| compound | symmetry | theory | result |
|---|---|---|---|
| H7 Mn1 Na3 | Fmm2, no. 42 | r²SCAN shifted to the HSE06 gap | index of refraction for a-polarized light (589 nm) 1.82; refractive index n along [010] at λ = 589 nm 1.77; index of refraction along c at a wavelength of 589 nm 1.80 |
| Cl8 Ga2 Li1 Rb1 | R-3, no. 148 | r²SCAN+rVV10 shifted to the HSE06 gap | RI at 589 nm (polarization ⊥ c) 1.74; index of refraction along c at a wavelength of 589 nm 1.73 |
| O24 Pd5 Sr15 | R32, no. 155 | r²SCAN shifted to the HSE06 gap | RI at 589 nm (polarization ⊥ c) 2.20; index of refraction along c at a wavelength of 589 nm 2.30 |
| Br1 I1 Sn1 | P3m1, no. 156 | r²SCAN+rVV10 shifted to the HSE06 gap | RI at 589 nm (polarization ⊥ c) 2.75; index of refraction along c at a wavelength of 589 nm 2.64 |
| CdInIO6 | P-31c | r²SCAN shifted to the HSE06 gap | RI at 589 nm (polarization ⊥ c) 1.99; index of refraction along c at a wavelength of 589 nm 1.95 |
| F8 Hg2 K1 Y1 | Pmmm, no. 47 | r²SCAN shifted to the HSE06 gap | index of refraction for a-polarized light (589 nm) 1.62; refractive index n along [010] at λ = 589 nm 1.63; index of refraction along c at a wavelength of 589 nm 1.64 |
| B1 Ce1 Cr1 O5 | C2/c, no. 15 | r²SCAN+U shifted to the HSE06 gap | n (λ = 589 nm, E at 24° to a) 2.33; n(589 nm) at 45° from c 2.42; refractive index n along [010] at λ = 589 nm 2.94 |
| As2 Mo1 O9 Rb2 | P-1, no. 2 | r²SCAN shifted to the HSE06 gap | n(589 nm) at 17° from c 1.74; n (λ = 589 nm, E at 6° to a) 1.78; n (λ = 589 nm, E at 33° to b) 1.86 |
| Ba3 Na2 Pa1 S6 | C2/m, no. 12 | r²SCAN+rVV10 shifted to the HSE06 gap | n (λ = 589 nm, E at 3° to a) 2.17; refractive index n along [010] at λ = 589 nm 2.19; n (λ = 589 nm, E nearly ⊥ ab) 2.23 |
| Zr2RuPdBi2 | I-42d | r²SCAN shifted to the HSE06 gap | RI at 589 nm (polarization ⊥ c) 5.80; index of refraction along c at a wavelength of 589 nm 5.86 |
| Br1 Te1 Y1 | Pmmn, no. 59 | r²SCAN+rVV10 shifted to the HSE06 gap | index of refraction for a-polarized light (589 nm) 2.59; refractive index n along [010] at λ = 589 nm 2.89; index of refraction along c at a wavelength of 589 nm 2.39 |
| Mg2Te2O7 | Cm | r²SCAN shifted to the HSE06 gap | n (λ = 589 nm, E nearly ⊥ ab) 1.84; refractive index n along [010] at λ = 589 nm 1.90; n (λ = 589 nm, E at 4° to a) 1.98 |
| Co1 Li3 Na2 O4 | Pnnm, no. 58 | r²SCAN+U shifted to the HSE06 gap | index of refraction for a-polarized light (589 nm) 1.78; refractive index n along [010] at λ = 589 nm 1.79; index of refraction along c at a wavelength of 589 nm 1.84 |
| Gd1 Po2 Tl1 | R-3m, no. 166 | r²SCAN+rVV10 shifted to the HSE06 gap | RI at 589 nm (polarization ⊥ c) 4.19; index of refraction along c at a wavelength of 589 nm 4.14 |
| Ca(VO)<sub>2</sub>(PO<sub>4</sub>)<sub>2</sub>·4H<sub>2</sub>O | P1, no. 1 | r²SCAN+U shifted to the HSE06 gap | n (λ = 589 nm, E at 29° to a) 1.68; n (λ = 589 nm, E at 29° to b) 1.68; n (λ = 589 nm, E nearly ⊥ ab) 1.82 |
| Bi1 Cu2 La1 O2 Te2 | P4mm, no. 99 | r²SCAN shifted to the HSE06 gap | RI at 589 nm (polarization ⊥ c) 3.78; index of refraction along c at a wavelength of 589 nm 3.66 |
| Br8 Cs6 Pb1 | R-3, no. 148 | r²SCAN+rVV10 shifted to the HSE06 gap | RI at 589 nm (polarization ⊥ c) 1.80; index of refraction along c at a wavelength of 589 nm 1.79 |
| BiSb3Te6 | P21/m | r²SCAN+rVV10 shifted to the HSE06 gap | refractive index n along [010] at λ = 589 nm 4.94; refractive index (589 nm, nearly ⊥ bc plane) 5.64; n(589 nm) at 9° from c 5.29 |
| Cl6 Cr1 Tl1 Y1 | C2, no. 5 | r²SCAN+U+rVV10 shifted to the HSE06 gap | n (λ = 589 nm, E at 36° to a) 1.77; refractive index n along [010] at λ = 589 nm 1.79; n(589 nm) at 39° from c 1.80 |
| C10H8N2OS2 | P-1 | r²SCAN+rVV10 shifted to the HSE06 gap | n (λ = 589 nm, E at 22° to b) 1.61; n(589 nm) at 31° from c 2.16; n (λ = 589 nm, E at 29° to a) 2.30 |
| Rh2 Sb2 Sc1 V1 | Pmn2<sub>1</sub>, no. 31 | r²SCAN shifted to the HSE06 gap | index of refraction for a-polarized light (589 nm) 5.47; refractive index n along [010] at λ = 589 nm 5.35; index of refraction along c at a wavelength of 589 nm 5.42 |
| Cs1 I1 O8 P2 | C2/m, no. 12 | r²SCAN shifted to the HSE06 gap + SOC | n (λ = 589 nm, E at 32° to a) 1.89; refractive index n along [010] at λ = 589 nm 1.99; n(589 nm) at 25° from c 2.01 |
| RbLiThTe3 | Cmcm | r²SCAN+rVV10 shifted to the HSE06 gap | index of refraction for a-polarized light (589 nm) 3.04; refractive index n along [010] at λ = 589 nm 2.65; index of refraction along c at a wavelength of 589 nm 2.90 |
| Al1 La3 Mg1 Te7 | P6<sub>3</sub>, no. 173 | r²SCAN shifted to the HSE06 gap + SOC | RI at 589 nm (polarization ⊥ c) 3.53; index of refraction along c at a wavelength of 589 nm 3.54 |